DFT results

Task: estimate the r²SCAN+rVV10 result for Hg2ZnS3 (space group Pc).
Answer: total spin moment 0.00 μB per formula unit

Task: estimate the DFT-r2SCAN result for nickel metavanadate (space group P2_1/c).
Answer: total spin moment 0.00 μB per formula unit

Task: estimate the r²SCAN+U result for LiCr2O4 (space group Imma).
Answer: total spin moment 0.00 μB per formula unit

Q: What does DFT-r2SCAN give for LuPaRh2 (space group Amm2)?
A: The total spin moment is 0.00 μB per formula unit.

Q: What does DFT-r2SCAN give for rosiaite-type nickel antimonate (remark: other calculations of this phase find no net moment)?
A: The total spin moment is 2.00 μB per formula unit.

Task: estimate the MS2 result for ZnMnSi (space group P4/nmm) (remark: not the ground state).
Answer: total spin moment 2.00 μB per formula unit

Task: estimate the r²SCAN+rVV10 result for Y2IrCo3 (space group R-3m) (remark: other calculations of this phase find no net moment).
Answer: total spin moment 3.96 μB per formula unit

Q: What does DFT-r2SCAN give for RuOF3 (space group P4_2/mnm)?
A: The total spin moment is 0.00 μB per formula unit.

Q: What does DFT-r2SCAN give for LaTi2O5F (space group Cm)?
A: The total spin moment is 0.00 μB per formula unit.

Task: estimate the DFT (LDA) result for Cr7Ir (space group I4/mmm) (remark: doubtful: the run may have ended in a false, metastable or unconverged electronic or spin state).
Answer: total spin moment 0.00 μB per formula unit

Task: estimate the r²SCAN+U result for manganese(III) fluoride (space group C2/c).
Answer: total spin moment 4.0 μB per formula unit

Q: What does r²SCAN+D3 give for Ce3Al (space group P6_3/mmc) (remark: in its own antiferromagnetic order)?
A: The total spin moment is 0.00 μB per formula unit.

Task: estimate the DFT-r2SCAN result for ThCr2Si2-type KNi2Se2 (space group I4/mmm).
Answer: total spin moment 2.37 μB per formula unit

Q: What does DFT-r2SCAN give for MgBe3Te4 (space group Pmn21)?
A: The total spin moment is 0.00 μB per formula unit.

Task: estimate the DFT-r2SCAN result for V23C6 (space group Fm-3m).
Answer: total spin moment 0.00 μB per formula unit

Q: What does r²SCAN+D4 give for tetragonal cesium superoxide (space group I4/mmm) (remark: in its own antiferromagnetic order)?
A: The total spin moment is 0.00 μB per formula unit.

Task: estimate the DFT-r2SCAN result for NaLu2PS2 (space group P-3m1).
Answer: total spin moment 0.00 μB per formula unit

Task: estimate the DFT-PBEsol result for La2Rh3IrSi4 (space group Ibam).
Answer: total spin moment 0.00 μB per formula unit

Task: estimate the revPBE+D3 result for β-manganese sulfide (remark: D3 may have made this false; in its own antiferromagnetic order).
Answer: total spin moment 0.00 μB per formula unit

Q: What does r²SCAN+rVV10 give for PtNi2Ag3O6 (space group C2/m)?
A: The total spin moment is 3.0 μB per formula unit.

Q: What does DFT-r2SCAN give for MgCuAl4 (space group Cmcm)?
A: The total spin moment is 0.00 μB per formula unit.

Q: What does r²SCAN+rVV10 give for alpha-quartz BeF2 (space group P3121)?
A: The total spin moment is 0.00 μB per formula unit.

Q: What does DFT-r2SCAN give for CaFeAsH (space group P4/nmm)?
A: The total spin moment is 0.00 μB per formula unit.

Task: estimate the DFT-HSE06 result for Tm2(SO4)3 (space group Pbcn) (remark: 4f moments left out).
Answer: total spin moment 0.00 μB per formula unit